First-principles data

Pd3S4Cl2 [P-1] was studied in HSE, where its calculated smallest valence-to-conduction band separation at the same k-point equals 1.58 eV.

triclinic Y2AsO3F3 [P-1] was studied in HSE, where its calculated smallest valence-to-conduction band separation at the same k-point equals 5.53 eV.